r²SCAN run on cubic barium aluminum niobate [Fm-3m], at 300 K finished: frequency below which heat is carried (50%) = 75 cm-1, frequency below which heat is carried (90%) = 292 cm-1
r²SCAN run on La2AgP2O [C2/m], at 600 K finished: frequency below which heat is carried (50%) = 42 cm-1, frequency below which heat is carried (90%) = 140 cm-1
r2SCAN+rVV10 run on trigonal manganese silicon telluride [P-31c], at 600 K finished: frequency below which heat is carried (50%) = 34 cm-1, frequency below which heat is carried (90%) = 77 cm-1
r2SCAN+U run on ZrVO4 [C2/m], at 300 K finished: frequency below which heat is carried (50%) = 66 cm-1, frequency below which heat is carried (90%) = 278 cm-1
r²SCAN run on orthorhombic Al2GeO4 [Ama2], at 300 K finished: frequency below which heat is carried (50%) = 65 cm-1, frequency below which heat is carried (90%) = 182 cm-1
r2SCAN+rVV10 run on trigonal GaSiS3 [P-31m], at 600 K finished: frequency below which heat is carried (50%) = 43 cm-1, frequency below which heat is carried (90%) = 152 cm-1
r²SCAN run on rhombohedral ScRbS2 [R-3m], at 300 K finished: frequency below which heat is carried (50%) = 61 cm-1, frequency below which heat is carried (90%) = 215 cm-1
r2SCAN+rVV10 run on orthorhombic In2BaTe2Se2 [Cccm], at 300 K finished: frequency below which heat is carried (50%) = 27 cm-1, frequency below which heat is carried (90%) = 82 cm-1